DFT results

tetragonal BaNaSeF (space group P4/nmm, no. 129) by SevenNet-0 (machine-learned potential) → cell volume 201.4 Å³, number of formula units Z 2, volume per atom 25.18 Å³
hexagonal Au₂InBi (space group P-6m2, no. 187) by r2SCAN → unit cell volume (Z = 1) 96.32 Å³, volume per atom 24.08 Å³
Nb9Pd (space group R-3m) by rev-vdW-DF2 → unit cell volume (hexagonal axes, Z = 3) 525.9 Å³, volume per atom 17.53 Å³
tetragonal LaCuNb₂O₇Cl (space group P4/mmm, no. 123) by PET-OMat-S (machine-learned potential) → volume of the conventional unit cell 182.0 Å³, number of atoms in the cell 12
Lu2PBi (space group R-3m) by PBEsol → unit cell volume (hexagonal axes, 12 atoms) 289.2 Å³, volume per atom 24.10 Å³
YCoTiI7 (space group P2/c) by r²SCAN+U+rVV10 → conventional cell volume 2921 Å³, number of atoms in the cell 80
tetragonal BaZnBi₂ (space group I4/mmm, no. 139) by r²SCAN+rVV10 → unit cell volume 508.8 Å³, number of atoms in the cell 16, volume per atom 31.80 Å³
IrCuAl4 (space group I422) by PET-OMat-S (machine-learned potential) → unit cell volume (12 atoms) 185.9 Å³